Calculated properties

non-crystalline Ti33.33O66.67, lanthanum replacing titanium
functional: HSE
remark: this method missed its lab check; a learned potential made the glass
σ[ε_vert(0→-1) − E_VBM] over sites: 0.32 eV

amorphous SiO2, interstitial Br
functional: HSE
remark: this method missed its lab check; a learned potential made the glass; HSE06 spreads holes too much in silica; often inside a band
σ[ε_vert(0→+1) − E_VBM] over sites: 0.08 eV

non-crystalline Al40O60, silicon replacing oxygen
functional: HSE
remark: this method missed its lab check; a learned potential made the glass
σ[ε_vert(+1→+2) − E_VBM] over sites: 0.57 eV
σ[ε_vert(+1→0) − E_VBM] over sites: 0.56 eV
σ[ε_vert(0→+1) − E_VBM] over sites: 0.47 eV
σ[ε_vert(-1→0) − E_VBM] over sites: 0.52 eV
σ[ε_vert(-2→-1) − E_VBM] over sites: 0.24 eV